| compound | space group | functional | remark | result |
|---|---|---|---|---|
| Th2S3-type Ti2O3 | Pnma | MACE-MPA-0+D3(BJ) (machine-learned potential) | - | unit cell volume 177.9 Å³; number of atoms in the cell 20 |
| Pr3Ru3I | R-3m | r2SCAN meta-GGA | - | unit-cell volume (hexagonal axes) 1190 Å³; number of formula units Z 6 |
| 19H-SiC | P3m1 | GFN1-xTB (tight binding) | - | unit-cell volume (Z = 19) 429.1 Å³; volume per atom 11.29 Å³ |
| WO3 | Pbca | DFT-LDA | - | conventional cell volume 417.1 Å³; number of formula units Z 8 |
| Cd2Zn3S3Se2 | R3m | r2SCAN meta-GGA | - | volume of the conventional unit cell (hexagonal axes) 690.2 Å³; number of formula units Z 3 |
| CaBe2Ge2 | P4/nmm | PET-OMAD-S (machine-learned potential) | - | unit-cell volume (10 atoms) 155.0 Å³; volume per atom 15.50 Å³ |
| LaCu2BiO2Se2 | Cmm2 | SevenNet-0 (machine-learned potential) | - | unit cell volume 866.3 Å³; number of atoms in the cell 48; volume per atom 18.05 Å³ |
| Cs8Rb2Hf5O2F30 | P-1 | r2SCAN+rVV10 | - | volume of the unit cell 847.9 Å³; number of formula units Z 1 |
| FeCo4Ge3 | P4/mmm | r2SCAN meta-GGA | - | unit cell volume 95.93 Å³; number of atoms in the cell 8 |
| As5P3O12 | P1 | DFT-LDA | - | volume of the unit cell 270.2 Å³; number of atoms in the cell 20 |
| BeMg3SeS3 | Cm | r2SCAN meta-GGA | - | conventional cell volume (16 atoms) 341.3 Å³ |
| Ti3SSe5 | P3m1 | rev-vdW-DF2 | - | unit cell volume 188.9 Å³; number of formula units Z 1 |
| TiFeNiAl | F-43m | mBEEF | doubtful | cell volume (16 atoms) 197.0 Å³ |
| Ti6Nb2MoNi3 | Cmmm | DFT (PBEsol) | doubtful: it relaxed to a cell whose proportions differ from the given one's by over 8% | cell volume V 352.4 Å³; number of atoms in the cell 24 |
| PdPtSi2 | P21/m | DFT (PBEsol) | - | cell volume 117.8 Å³; number of formula units Z 2; volume per atom 14.73 Å³ |
| Fe3AlO6 | Pna2_1 | r2SCAN+U | - | unit cell volume (Z = 4) 409.2 Å³; volume per atom 10.23 Å³ |
| Cs2KAu3Br6 | C2/m | r2SCAN meta-GGA | - | cell volume V 1258 Å³; number of atoms in the cell 24; volume per atom 52.40 Å³ |
| spinel ZnGa2O4 | Fd-3m | WC | - | volume of the unit cell 583.0 Å³; number of formula units Z 8 |
| α-MoGe2 | - | r2SCAN meta-GGA | - | cell volume V 188.4 Å³; number of formula units Z 4 |
| (PHClF)(PClF2) | P1 | r2SCAN+D4 | - | volume of the unit cell 166.3 Å³; number of formula units Z 1 |
| In6As2PSb3 | C2/m | r2SCAN meta-GGA | - | cell volume 603.7 Å³; number of formula units Z 2 |
| Sr2MnTaO6 | Fm-3m | r2SCAN meta-GGA | - | volume of the conventional unit cell 501.3 Å³; number of atoms in the cell 40; volume per atom 12.53 Å³ |
| GeC3 | P-4m2 | rev-vdW-DF2 | - | volume of the unit cell (Z = 1) 35.00 Å³ |
| CaFe2O4-type SrIn2O4 | - | RPBE | - | volume of the conventional unit cell 397.0 Å³; number of atoms in the cell 28; volume per atom 14.18 Å³ |
| LuPd2Ag | C2/m | DFT (PBEsol) | - | volume of the unit cell (Z = 2) 134.3 Å³ |
| HgIBr | Cmc21 | r2SCAN+rVV10 | - | cell volume (12 atoms) 427.8 Å³; volume per atom 35.65 Å³ |
| PbGe2Si5 | Pmm2 | GFN1-xTB (tight binding) | - | unit cell volume 198.1 Å³; number of formula units Z 1 |
| Mg6SnO8 | Fm-3m | r2SCAN meta-GGA | - | volume of the unit cell 622.2 Å³; number of formula units Z 4; volume per atom 10.37 Å³ |
| hcp Ni | P6_3/mmc | r2SCAN meta-GGA | - | volume of the conventional unit cell 21.10 Å³; number of atoms in the cell 2 |
| Y2Sc2InN5 | Cm | DFT (PBEsol) | - | volume of the unit cell (20 atoms) 255.3 Å³ |
| ordered ZnSe0.75S0.25 | R3m | HSE06 hybrid DFT | - | conventional cell volume (hexagonal axes, 24 atoms) 536.2 Å³; volume per atom 22.34 Å³ |
| SrNi2As2 | I4/mmm | TPSS | - | unit cell volume 180.0 Å³; number of atoms in the cell 10; volume per atom 18.00 Å³ |